tetragonal Ba4SrAu2O8 (barium strontium gold oxide) (I4/mmm) was studied in the study of doping limits (r2SCAN, against HSE06's band edges), where its n-type doping limit below the conduction band minimum equals 1.535 eV and its p-type doping limit relative to the valence band maximum equals 0.54 eV.
Within the study of doping limits (r2SCAN, against HSE06's band edges), rhombohedral LiBa3SbO6 (R-3c) is found to have an n-type doping limit below the conduction band minimum of 0.91 eV and a p-type doping limit relative to the valence band maximum of 0.87 eV.
CsK2VSe4 (Pnma) was studied in the study of doping limits (r2SCAN+rVV10, against HSE06's band edges), where its n-type doping limit below the conduction band minimum equals -0.44 eV.
monoclinic Sc2SnTe4 (scandium tin telluride) (C2/m) was studied in the study of doping limits (r2SCAN+rVV10, against HSE06's band edges), where its n-type doping limit below the conduction band minimum equals 0.31 eV and its p-type doping limit relative to the valence band maximum equals -0.33 eV.
Within the study of doping limits (r2SCAN+rVV10, against HSE06's band edges), monoclinic Cu2HgSnTe2Se2 (C2) is found to have an n-type doping limit below the conduction band minimum of -0.018 eV and a p-type doping limit relative to the valence band maximum of -0.05 eV.